Calculated properties

Task: estimate the optB88-vdW result for SnTe (R-3m) (+1.5% biaxial strain in the (0001) plane) (remark: doubtful: differences from other cells or methods may come from unequal k-meshes, smearings or other settings).
Answer: lowest optical phonon frequency at Γ (imaginary shown as negative) 39.32 1/cm